Compound  Space group  Functional  Unit cell volume [Å³]  Number of atoms in the cell
potassium sodium thallium bromide KNa₂TlBr₄  P2/m  PBEsol  243.8  8